NiSi$_{2}$ in the type-B orientation on silicon with a substrate doping of 2.5 × 10²⁰ cm⁻³ / r²SCAN / electron barrier: 0.683 eV / Fermi level's depth in the slab's own bands: 0.00 eV / log10 of the n-type contact resistivity: -8.31 Ω cm² / log10 of the p-type contact resistivity: -9.02 Ω cm²
gold overlayer separated from the (110) surface of InP by 2 planes of BeTe / PBE / electron barrier: 0.742 eV / work of separation: 1.08 J/m²